Computed values

N12 run on O4 V3 (space group I4/mmm, no. 139), fixed Ti3O4 cell (remark: doubtful) finished: magnetization M = 0.18 Bohr magnetons per atom
r²SCAN run on Y3TeO7 (space group Cmcm) finished: nearest-neighbour bond length d(Te–O) = 2.03 Å, nearest-neighbour bond length d(Y–O) = 2.20 Å
r²SCAN run on NaGaOSe (space group Pmc21) finished: nearest-neighbour bond length d(Ga–O) = 1.84 Å, nearest-neighbour bond length d(Na–O) = 2.37 Å, nearest-neighbour bond length d(Ga–Se) = 2.42 Å
r²SCAN run on F8 In3 Pa1 (space group Pm-3m, no. 221) finished: nearest-neighbour bond length d(Pa–F) = 2.22 Å, nearest-neighbour bond length d(In–F) = 2.80 Å
r²SCAN run on Sc6CuGa5 (space group Cmmm) finished: ε1 at 633 nm = 1.2, imaginary permittivity ε″ at 633 nm = 26
r²SCAN+rVV10 and r²SCAN run on Ge1 I2 (space group P63mc, no. 186) finished: maximum longitudinal piezoelectric coefficient e33* = 0.15 C m⁻², magnitude of the hydrostatic piezoelectric coefficient dh = 0.5 pC/N, maximum g33 over all directions = 41.8 mV m/N, largest electromechanical coupling k_t² = 0.3 %, maximum clamped-film piezoelectric constant e31,f = 0.22 C m⁻², maximum piezoelectric energy-harvesting figure of merit (FOM) = 0.15 GPa
r²SCAN+U+rVV10 run on Cd1 Cl8 H2 Mn1 (space group C2/m, no. 12) finished: heat of formation = -0.91 eV/atom
r²SCAN run on Cr1 La2 O6 (space group C2/c, no. 15), (20-1)-oriented surface, outermost layer 2 O, subsurface O, from the bulk band edges finished: surface ionization energy = 6.65 eV
BEEF-vdW run on Hf5 Ni1 Pt1 Ti1 (space group Pmm2, no. 25) (remark: doubtful: it includes the strain energy of another functional's geometry) finished: heat of formation = -0.26 eV/atom
r²SCAN run on Al1 Se2 Zr6 (space group Pnnm, no. 58) finished: Vzz at the Al nucleus = -1.18 ×10²¹ V/m², asymmetry parameter of the electric field gradient at Al = 0.65, magnitude of CQ(Al) = 4.19 MHz, highest zero-field quadrupole resonance frequency of the Al nuclei = 1.17 MHz
r²SCAN run on Bi1 Ge1 La2 Pd2 (space group P-6m2, no. 187) finished: width of the photon-energy range with hyperbolic dispersion = 0.00 eV, mean interband ε″ (800–2500 nm) = 24
r²SCAN+rVV10 run on LiTl3Pu2S6 (space group C2/m) finished: energy above the ground-state hull = 18 meV per atom, E_coh per atom = 4.15 eV/atom, calculated density = 7.15 g/cm^3, ΔHf (incl. SOC) = -1.246 eV/atom